DFT results

According to r2SCAN shifted to the HSE06 gap, monoclinic Rh2Na2GeSe6 [C2/m, #12] has a long-wavelength limit of the optical refractive index n∞ of 3.13, an electronic contribution to the dielectric constant of 9.82, a n(589 nm) of 4.19, an optical anisotropy Δn in the long-wavelength limit of 0.619, a 589 nm birefringence of 1.367 and an energy at which direct absorption first reaches 1 per micrometre of 2.07 eV. According to r2SCAN+rVV10, amorphous La63Nb37 oxide (remark: a learned potential made the glass) has a density ρ of 5.75 g/cm^3. According to r2SCAN, Zr4SiSb7 [Pm] has an electric field gradient Vzz at Si of -6.48 ×10²¹ V/m² and an EFG asymmetry (Si) of 0.03. At the r2SCAN level, orthorhombic Al2Pd5Ni [Pbam, #55] shows a Ni atomic magnetic moment μ(Ni) of 0.92 Bohr magnetons. According to PBEsol, Sc5Bi4Se [Immm] has a mean atomic volume of 24.9 Å³ per atom. According to r2SCAN+rVV10, glassy 58.1CaO–27.1Al2O3–7.9SiO2–6.9MgO (mol%) (remark: a learned potential made the glass) has an average Born dynamical charge of aluminum of 2.49 e, an average Born dynamical charge of calcium of 2.32 e, an average Born dynamical charge of magnesium of 1.92 e, an average Born dynamical charge of oxygen of -1.88 e and an average Born dynamical charge of silicon of 2.91 e. At the r2SCAN+U+rVV10 level, tetragonal MnRbCs2Cl6 [I4/mmm, #139] shows a Mn atomic magnetic moment μ(Mn) of 3.74 Bohr magnetons. At the MACE-MPA-0 (machine-learned potential) level, monoclinic Ag3Pt [C2/m, #12] shows a lowest optical phonon frequency at Γ (imaginary shown as negative) of 68.36 1/cm. According to r2SCAN+rVV10, glassy 58.5Ta2O5-30.5BaO-11Bi2O3 (mol%) (remark: a learned potential made the glass) has a density ρ of 7.489 g/cm^3, an E of 66.989 GPa, an average cation CN of 6.277, a mean bond length of 2.231 Å and an energy of formation of -2.956 eV atom⁻¹. At the r2SCAN with HSE06 band edges level, nitrogen incorporated on the oxygen sublattice (NO) in monoclinic BaZn2As2O8 [P21/c, #14] (4e (0.24, 0.08, 0.82)) shows a zero-phonon line for hole capture in charge state -1 of 2.81 eV, a lattice relaxation energy for hole capture by the -1 charge state of 1.11 eV, an average phonon energy for hole capture in charge state -1 of 58 meV, a Huang–Rhys factor (lower bound) for hole capture in the -1 charge state of 19.2, a classical barrier for nonradiative hole capture in charge state -1 of 0.65 eV and an Eem (radiative h⁺ capture, initial charge -1) of 1.70 eV. At the r2SCAN+U level, cubic Ta3CrSr4O12 [Im-3m, #229] shows a magnitude of the spin contribution to the chromium magnetic moment in the presence of SOC of 2.27 Bohr magnetons, a magnitude of the spin contribution to the tantalum magnetic moment in the presence of SOC of 0.21 Bohr magnetons and a net spin magnetic moment including spin–orbit interaction of 1.11 μB per formula unit. According to r2SCAN+U, trigonal MnCoMgF6 [P-31c, #163] has an effective density of states at the valence band edge at room temperature of 7.5e+20 cm⁻³, a spacing between the uppermost valence band and the next one of like spin of 0.00 eV and an energy spacing ΔE between the α- and β-spin valence-band tops of 1.38 eV.